Within r2SCAN+rVV10, tetragonal ScVO<sub>4</sub>(110) with a δ-NbN(100) overlayer (remark: this method failed a lab check: work of separation) is found to have an interface separation energy of 1.61 J/m².
monoclinic LaNbO<sub>4</sub>(010) with a tetragonal Rb<sub>2</sub>HgO<sub>2</sub>(110) overlayer was studied in r2SCAN+rVV10, where its interface separation energy equals 0.660 J/m², its shortest distance across the interface equals 2.45 Å and its interface dipole potential equals -2.30 eV.
Within r2SCAN+rVV10, TiSi<sub>2</sub>(010) [Fddd] with a NaTl-type LiGa(111) overlayer is found to have an interface separation energy of 1.37 J/m², a shortest distance across the interface of 2.50 Å and a V<sub>CPD</sub> of -1.47 eV.
Fm-3m Al(100) on Pm-3n W(100) was studied in r2SCAN+rVV10, where its interface separation energy equals 4.44 J/m², its shortest distance across the interface equals 2.46 Å and its V<sub>CPD</sub> equals -0.12 eV.
orthorhombic KO(111) with a trigonal MgI<sub>2</sub>(0001) overlayer was studied in r2SCAN+rVV10, where its interface separation energy equals 0.164 J/m², its shortest distance across the interface equals 3.35 Å and its interface dipole potential equals 0.582 eV.
tetragonal CoPt(101) with a cubic HfC(100) overlayer was studied in r2SCAN+rVV10, where its interface separation energy equals 2.73 J/m², its shortest distance across the interface equals 2.03 Å and its V<sub>CPD</sub> equals -0.989 eV.
Within r2SCAN+rVV10, Ce(001) on top of ScB<sub>2</sub>(10−11) is found to have a work of interfacial separation per unit area of 2.68 J/m², an adhesion energy W<sub>ad</sub> (capped at twice the metal's surface energy) of 2.68 J/m², a wetting angle of 34 ° and an equilibrium interface separation d<sub>eq</sub> of 2.24 Å.
perovskite YCrO<sub>3</sub>(110) with a hexagonal Zr(10-10) overlayer was studied in r2SCAN+rVV10 (remark: this method failed a lab check: work of separation), where its interface separation energy equals 3.38 J/m².